First-principles data

According to r²SCAN+rVV10, melt-quenched amorphous Si0.65Ge0.15B0.11La0.09Ox (remark: a learned potential made the glass) has a density of 2.83 g/cm³. According to r²SCAN, monoclinic Ti4BBi [P21/m, #11] has a density of 6.93 g/cm³. At the r²SCAN level, Pt2AgCd4 [R-3m] shows a density of 11.63 g/cm³, an energy above competing phases of 24 meV/atom, a cohesive energy of 2.94 eV/atom and a states at Fermi level of 0.33 per eV per atom. At the r²SCAN level, monoclinic Ni4AlSi2 [P21/m, #11] shows a density of 6.56 g/cm³. At the r²SCAN+rVV10 level, tetragonal Nb4N5 [I4/m, #87] shows a density of 7.28 g/cm³, an energy above competing phases of 28 meV/atom, a cohesive energy of 6.96 eV/atom and a states at Fermi level of 0.19 per eV per atom. According to r²SCAN+rVV10, orthorhombic CdBe3Se4 [Pmn21, #31] has a density of 4.86 g/cm³, an energy above competing phases of 38 meV/atom and a cohesive energy of 3.83 eV/atom. According to r²SCAN, orthorhombic CaNdAl3O7 [Cmm2, #35] has a density of 4.07 g/cm³ and an energy above competing phases of 16 meV/atom. Experiment gives CaNdAl3O7 (melilite type, P-421m) a density of 4.034 g/cm³. According to r²SCAN+rVV10, melt-quenched amorphous Ge–Te–Se (15 at.% Ge, 10 at.% Te and 75 at.% Se) (remark: a learned potential made the glass) has a density of 4.40 g/cm³. According to r²SCAN, rhombohedral Nd3ScO6 [R-3, #148] has a density of 6.06 g/cm³ and an energy above competing phases of 19 meV/atom. At the r²SCAN+rVV10 level, monoclinic PdRhTe4 [P21/c, #14] shows a density of 8.48 g/cm³, an energy above competing phases of 30 meV/atom, a cohesive energy of 3.77 eV/atom and a states at Fermi level of 0.55 per eV per atom. At the r²SCAN+rVV10 level, triclinic FeW4(N2)2(N3)22Br [P1, #1] shows a density of 2.76 g/cm³, an energy above competing phases of 638 meV/atom and a cohesive energy of 4.44 eV/atom. At the r²SCAN level, monoclinic Ti2FeCo2Sb3 [Cm, #8] shows a density of 7.38 g/cm³ and a cohesive energy of 4.23 eV/atom. At the r²SCAN+rVV10 level, melt-quenched amorphous In0.4Zn0.37Zr0.23Ox (remark: a learned potential made the glass) shows a density of 6.022 g/cm³, a Young's modulus of 101.121 GPa, a mean coordination of the cations of 5.227, a mean bond length of 2.097 Å and a formation energy of -2.210 eV/atom. At the r²SCAN level, Ni8Cu6Zn [P-3m1] shows a density of 9.20 g/cm³, an energy above competing phases of 34 meV/atom, a cohesive energy of 4.14 eV/atom and a states at Fermi level of 0.70 per eV per atom. According to r²SCAN+U, orthorhombic LiTiVO4 [Imma, #74] has a density of 3.84 g/cm³ and an energy above competing phases of -2 meV/atom. According to r²SCAN+rVV10, orthorhombic La5In2Te2 [Cmce, #64] has a density of 6.56 g/cm³, an energy above competing phases of 16 meV/atom, a cohesive energy of 4.62 eV/atom and a states at Fermi level of 0.72 per eV per atom.